When triclinic Ca₃Sn₂GeTe₆ [P1, #1] is calculated with GGA-PBEsol, the isotropic aggregate VS is 1.980 km/s and the θD^el is 209.6 K.
We ran GGA-PBEsol on monoclinic Sr₂PbGe₃Sb₃As [Cm, #8] and found that its isotropic aggregate VS is 2.027 km/s and its θD^el is 220.2 K.